First-principles data

LiH2C5O4 [P-1], neutral Li vacancy, Li-rich regime
functional: DFT (r2SCAN)
unrelaxed E_form: 6.13 eV
change in net magnetisation: 1 Bohr magnetons

CdZn3O4 [P3m1], neutral Cd vacancy, Cd-rich regime
functional: DFT (r2SCAN)
unrelaxed E_form: 5.19 eV
change in net magnetisation: 2 Bohr magnetons

Cr2(PO4)(P2O7) [C2/c], neutral O vacancy, 8f site at (0.09, 0.15, 0.21), O-rich conditions
functional: r2SCAN+U
unrelaxed E_form: 4.12 eV
change in net magnetisation: 2 Bohr magnetons

Rb3Ti3P7S25 [P63], neutral S vacancy, 2b site (1/3, 2/3, 0.79), S-rich conditions
functional: r2SCAN+rVV10
unrelaxed E_form: 0.94 eV
change in net magnetisation: 0.0 Bohr magnetons